Calculated properties

ZnIr2Hf in P4/mmm
functional: r2SCAN+SOC
volume of the conventional unit cell: 61.20 Å³
number of formula units Z: 1